Computed values

rev-vdW-DF2 predicts that TaNi4 [I4/m] has a cell volume V (10 atoms) of 118.8 Å³. LDA predicts that Sr2TiBiO6 [P4/mmm, #123] has a cell volume V of 134.4 Å³, a number of formula units Z of 1 and a volume per atom of 13.44 Å³. PBE+D3(BJ)+SOC predicts that SiWO5 [I4mm] has a cell volume V of 207.8 Å³ and a number of atoms in the cell of 14. r2SCAN gives HfZrS4 [P-4m2] a cell volume V of 123.3 Å³, a number of atoms in the cell of 6 and a volume per atom of 20.56 Å³. r2SCAN+rVV10 predicts that Y8AsTe4Se3 [R-3m, #166] has a cell volume V (hexagonal axes) of 1267 Å³ and a number of atoms in the cell of 48. PBE gives CaF2 [P42/mnm] a cell volume V of 98.25 Å³ and a number of atoms in the cell of 6. HSEsol predicts that CsTaTe3 [P63mc] has a cell volume V of 354.0 Å³, a number of atoms in the cell of 10 and a volume per atom of 35.40 Å³. r2SCAN+rVV10 gives Mn5TeCl9 [P21/c] a cell volume V of 1343 Å³ and a number of formula units Z of 4. PET-OMat-S (machine-learned potential) predicts that FeCo3Pd3 [Imm2, #44] has a cell volume V of 183.4 Å³ and a number of formula units Z of 2. r2SCAN+rVV10 gives Tl4Nb2S11 [C2, #5] a cell volume V (34 atoms) of 854.4 Å³. MACE-MPA-0 (machine-learned potential) predicts that CdBi2O6 [P-31m, #162] has a cell volume V of 133.5 Å³ and a number of formula units Z of 1. r2SCAN+rVV10 gives C9H6N2S [P-1] a cell volume V (Z = 4) of 815.0 Å³. r2SCAN+U+rVV10 gives KTl3Co2Cl8 [P-3m1, #164] a cell volume V of 414.8 Å³ and a number of atoms in the cell of 14. r2SCAN predicts that Mg4S2SeTe [P3m1] has a cell volume V of 415.7 Å³ and a number of formula units Z of 2. PET-OMat-S (machine-learned potential) predicts that InGa3Sb3As [R3m, #160] has a cell volume V (hexagonal axes) of 717.4 Å³, a number of formula units Z of 3 and a volume per atom of 29.89 Å³. LDA gives Pb2SnTiO6 [P4mm, #99] a cell volume V (Z = 1) of 127.8 Å³ and a volume per atom of 12.78 Å³.